Simulation summary

MgZnSe2 in Pmc21, Li on Mg's site
functional: r2SCAN, against HSE06's band edges
defect's acceptor level, above the valence-band top: 0.57 eV
defect's deepest level, from the nearer band edge: 0.57 eV
peak energy of the acceptor's emission: 1.89 eV
defect's classical barrier to capture: 1.81 eV

AgAlTe₂ in #122, missing Ag atom
functional: a hydrogen-like model (on r2SCAN's band mass)
remark: a hydrogen-like estimate
defect's acceptor level, above the valence-band top: 0.07 eV
defect's deepest level, from the nearer band edge: 0.07 eV

ordered Mg₀.₅Cd₀.₅S in #115, Li incorporated on the Mg sublattice
functional: r2SCAN, against HSE06's band edges
defect's acceptor level, above the valence-band top: 0.78 eV
defect's deepest level, from the nearer band edge: 0.78 eV

MoO₆Sr₃ in #148, Sb incorporated on the Mo sublattice
functional: r2SCAN, against HSE06's band edges
defect's acceptor level, above the valence-band top: 1.33 eV
defect's deepest level, from the nearer band edge: 1.33 eV